First-principles data

[r²SCAN] Sc3NiN (Cmcm): ρλ figure of merit along the worst transport axis = 35.7 ×10⁻¹⁶ Ω m², spin polarization of the current = 21 %